{"compound": "Sr3Ga2P4", "space_group": "C2/c", "system": "Li on Sr's site, site 4e at 0 0.1 0.25, in the growth that favours it most", "method": "r2SCAN with HSE06 band edges", "ΔHf (EF = E_VBM + Eg/2) [eV]": 0.50}
{"compound": "YIrB4", "space_group": "Cmmm", "method": "r²SCAN", "formation energy per atom [eV atom⁻¹]": -0.66}